{"compound": "Na23Ag(CN2)12", "space_group": "Cm", "method": "derived from HSE06, and from the study of self-trapping (r2SCAN, with the carrier's self-interaction removed)", "calculated band gap less the depth of the self-trapped hole's level [eV]": 2.04}